DFT results

Formula & Symmetry & System & Theory & Remark & Result & experimental value \\
\hline
NiGe on Si(001) & - & - & r2SCAN with HSE06 band edges & - & n-type Schottky barrier height 0.560 eV; p-type Schottky barrier height 0.559 eV & - \\
Mg2Te2O7 & Cm & - & r²SCAN & - & average self-force constant of Mg 168 N/m; average self-force constant of Te 630 N/m; average self-force constant of O 240 N/m & - \\
CaCu$_2$S$_2$ & P$\bar{3}$m1 & Cu$_{\mathrm{Ca}}$, in the growth that favours it most & r2SCAN with HSE06 band edges & - & ΔE$_f$(q = 0) with the Fermi energy at the VBM 1.12 eV; ΔE$_f$(q = -1) with the Fermi energy at the VBM 1.18 eV; ΔE$_f$(q = -2) with the Fermi energy at the VBM 4.49 eV; ΔE$_f$(q = -3) with the Fermi energy at the VBM 6.83 eV & - \\
C$_{14}$H$_{18}$F$_2$N$_6$O$_6$ & P$\bar{1}$ & - & r2SCAN+rVV10 & - & shear elastic modulus 7.9 GPa; modulus of elasticity 20.8 GPa; Poisson's ratio 0.31; theoretical density 1.67 g/cm³; K 14.5 GPa; A^U 11 & - \\
pyrochlore Y$_2$Pt$_2$O$_7$ & - & - & r2SCAN with spin–orbit coupling & The holes are so heavy that they may hop rather than move in bands, which the calculation assumes & thermoelectric power of the undoped crystal at 900 K with density-of-states scattering -954 uV/K & - \\
Na2GaCrF8 & Cmmm & - & r2SCAN+U & - & electron effective mass m* 5.90 m_e & - \\
Am2CmN3 & P-3m1 & - & r²SCAN & - & volume 15.7 Å^3/atom & - \\
MgCuAu4 & C2/m & - & r²SCAN & - & copper 3d occupation number per atom 9.8; E$_F$-referenced center of mass of the occupied Cu 3d partial DOS -2.52 eV; gold 5d occupation number per atom 9.8; E$_F$-referenced center of mass of the occupied Au 5d partial DOS -4.67 eV & - \\
AgAuGa$_2$Te$_4$ & I$\bar{4}$ & - & r2SCAN with spin–orbit coupling & The undoped crystal's own electrons and holes change the coefficient by 10 μV/K or more up to 10¹⁸ per cm³ at 300 K, up to 10¹⁹ at 600 K and up to 10¹⁹ at 900 K, and the second set's often at heavier doping and lower temperature too. Those values, of which some even have their sign reversed, hang on the gap, and on giving electrons and holes the same relaxation time. r2SCAN usually makes a gap too narrow. HSE06 gives these bands a gap of 0.58 eV & n$_i$ at 300 K 4.5e+16 per cm³; n$_i$ at 600 K 7.1e+17 per cm³; n$_i$ at 900 K 2.8e+18 per cm³ & - \\
KLiMnS2 & I-4m2 & - & r²SCAN & - & V$_{zz}$ at the K nucleus -0.08 ×10²¹ V/m²; potassium electric field gradient (EFG) asymmetry parameter 0.04; magnitude of C$_Q$(K) 0.116 MHz; highest-frequency K NQR line 0.058 MHz; V$_{zz}$ at the Li nucleus -0.007 ×10²¹ V/m²; lithium electric field gradient (EFG) asymmetry parameter 0.02 & - \\
amorphous Ge12Se88 & - & - & r2SCAN+rVV10 & a learned potential made the glass & density (d) 4.194 g/cm³; modulus of elasticity 11.575 GPa; CN_avg 2.237; average distance between bonded atoms 2.367 Å; formation energy E$_f$ -0.017 eV per atom & - \\
Ba$_3$Fe$_2$HfO$_9$ & P$\bar{3}$m1 & - & HSE06 & - & calculated band gap in one spin channel 2.59 eV & - \\
Sc5Al3 & I4/mmm & (100) surface, 6.5 Å film & r2SCAN+rVV10 & - & E$_{surf}$ 1.46 J m⁻² & - \\
BaCoF$_4$ & Cc & - & r2SCAN+U & - & shear elastic modulus 26.2 GPa; modulus of elasticity 68.9 GPa; Poisson's ratio 0.31; theoretical density 5.04 g/cm³; K 57.1 GPa; A^U 0.81 & BaCoF4 (Cmc21): density = 4.98 g/cm³ (single crystal) \\
Pt$_2$Ge & P31m & W$_{\mathrm{Pt}}$ (11-fold site), 1 in 18 & PBEsol & - & unit-cell edge length a 6.568 Å; lattice parameter c 3.741 Å; average distance from the dopant site to its 11 nearest neighbors 2.882 Å; lattice volume change on a per-atom basis 1.923 % & - \\
ordered Hf$_{0.2}$Zr$_{0.6}$Ti$_{0.2}$ & Cmcm & - & r²SCAN & - & shear elastic modulus 43.5 GPa; modulus of elasticity 114 GPa; Poisson's ratio 0.31; theoretical density 7.59 g/cm³; K 101 GPa; A^U 0.83 & - \\
Ag2CdSiTeS3 & Cm & - & r²SCAN & - & V$_{zz}$ at the Te nucleus 38.6 ×10²¹ V/m²; tellurium electric field gradient (EFG) asymmetry parameter 0.76 & - \\
ScMnCu$_4$ & F$\bar{4}$3m & - & r²SCAN & - & optical dielectric constant (real part, 633 nm) -5.0; optical dielectric constant (imaginary part, 633 nm) 18 & - \\
RhS$_2$O$_6$F$_2$ & P$\bar{1}$ & - & r2SCAN+rVV10 & - & B/G ratio 1.61; longitudinal acoustic velocity 3.61 km s⁻¹; transverse sound velocity 2.10 km s⁻¹; mean sound velocity v$_m$ 2.33 km s⁻¹; Debye characteristic temperature 293 K; minimum lattice thermal conductivity κ$_{min}$ 0.78 W/mK & - \\
HgZnSe2 & Pna21 & interstitial Se & HSE06 & - & ε(+2/+1) − E$_v$ 0.31 eV; E$_c$ − ε(+2/+1) 0.76 eV; ε(+1/0) − E$_v$ 0.39 eV; donor ionization energy (+1/0) 0.68 eV & - \\
CrFe$_2$ & I4/mmm & - & r²SCAN & - & mean Bader atomic volume of chromium 11.1 Å^3; mean Bader atomic volume of iron 12.1 Å^3 & - \\
Ag$_2$ZnSiS$_4$ & Pmn2$_1$ & - & r²SCAN & - & minimum Si–S interatomic distance 2.12 Å; minimum Zn–S interatomic distance 2.31 Å; minimum Ag–S interatomic distance 2.52 Å & - \\
LaY3O6 & Ia-3 & electrons & r2SCAN with spin–orbit coupling & - & maximum PF/τ at 300 K with a Seebeck coefficient of at least 100 μV/K in magnitude 5.1 ×10¹⁰ W/(m K² s) & - \\
Ge3Si2C3 & Fmm2 & - & HSE06 & - & calculated E$_g$ (direct) 1.020 eV & - \\
C$_4$H$_7$CuNO$_5$ & P2$_1$/c & - & r2SCAN+rVV10 & - & minimum H–O interatomic distance 0.98 Å; minimum N–H interatomic distance 1.02 Å; minimum H–C interatomic distance 1.09 Å; minimum C–O interatomic distance 1.24 Å; minimum Cu–O interatomic distance 1.94 Å & - \\
La3BiO7 & Cmcm & holes & r2SCAN with spin–orbit coupling & - & maximum PF/τ at 300 K 8.6 ×10¹⁰ W/(m K² s); maximum PF/τ at 600 K 16 ×10¹⁰ W/(m K² s); maximum PF/τ at 900 K 19 ×10¹⁰ W/(m K² s) & - \\
Ni$_6$AlSi & P4/mmm & - & r²SCAN & - & shear elastic modulus 84.2 GPa; modulus of elasticity 224 GPa; Poisson's ratio 0.33; theoretical density 7.88 g/cm³; K 218 GPa; A^U 2.1 & - \\
RbTbCdTe3 & Cmcm & - & r2SCAN+rVV10 & - & vib. free energy (50 K) 15 meV/atom; vib. free energy (100 K) 6 meV/atom; vib. free energy (200 K) -27 meV/atom; vib. free energy (298 K) -71 meV/atom; vib. free energy (600 K) -253 meV/atom; vib. free energy (1000 K) -555 meV/atom & - \\
HfIn2F8 & C2/m & - & HSE06 & - & calculated electronic band gap 4.65 eV & - \\
hexagonal perovskite Ba$_5$Ta$_4$O$_{15}$ & - & - & r²SCAN & - & electron polaron level depth (E$_{CBM}$ − ε$_{pol}$) 0.87 eV; self-trapping energy E$_{ST}$ for electrons 0.19 eV & - \\
Au$_5$Al & P4/mmm & +1.6% biaxial strain in the (001) plane & optB88-vdW & - & calculated electronic band gap 0.00 eV & - \\
Ba$_2$Cu$_2$CoO$_2$S$_2$ (1 0 1) & I4/mmm & outermost layer CoO, subsurface S, from the bulk band edges & HSE06 & - & E$_{vac}$ − E$_{CBM}$ 2.41 eV & - \\